First-principles data

Within HSE06 + spin-orbit coupling, free carriers (electrons) in Sn3SeS2 (P-3m1) is found to have a peak τ-scaled power factor σS²/τ at 300 K of 22 ×10¹⁰ W/(m K² s) and a peak τ-scaled power factor σS²/τ at 600 K of 41 ×10¹⁰ W/(m K² s). Free carriers (electrons) in CsMgF3 (Pm-3m) was studied in r2SCAN + spin-orbit coupling, where its peak τ-scaled power factor σS²/τ at 300 K equals 2.8 ×10¹⁰ W/(m K² s), its peak τ-scaled power factor σS²/τ at 600 K equals 7.7 ×10¹⁰ W/(m K² s) and its peak τ-scaled power factor σS²/τ at 900 K equals 14 ×10¹⁰ W/(m K² s).